First-principles data

| Formula | Space group | Functional | Result |
|---|---|---|---|
| hexagonal Zn3Se2Te | P63mc | r²SCAN | cell volume 295.8 Å³; number of atoms in the cell 12 |
| AlBN2 | Pmn21 | PBEsol | cell volume V (Z = 2) 64.00 Å³ |
| orthorhombic GeSiO4 | Cmmm | r²SCAN | unit cell volume 102.6 Å³; number of atoms in the cell 12 |
| cubic RuRhP | F-43m | HSE06 | volume of the unit cell 164.2 Å³; number of formula units Z 4 |